First-principles data

We ran r²SCAN+rVV10 on Na2ReCl6 in Fm-3m and found that its unit cell volume is 871.9 Å³, its number of atoms in the cell is 36 and its volume per atom is 24.22 Å³.